Calculated properties

The (001) surface of C4H8Cl2NpO3 in C2/c (ending in HCl over H) was studied in r2SCAN+rVV10, where its out-of-plane displacement of outer hydrogen atoms (positive away from the slab centre) equals 0.28 Å and its out-of-plane displacement of outer chlorine atoms (positive away from the slab centre) equals 0.36 Å. The (001) surface of BaYAgSe2S in Cmcm (ending in half a plane of BaAgS over Se) was studied in r2SCAN+rVV10, where its out-of-plane displacement of outer barium atoms (positive away from the slab centre) equals -0.43 Å, its out-of-plane displacement of outer sulfur atoms (positive away from the slab centre) equals 0.05 Å and its out-of-plane displacement of outer silver atoms (positive away from the slab centre) equals -0.13 Å.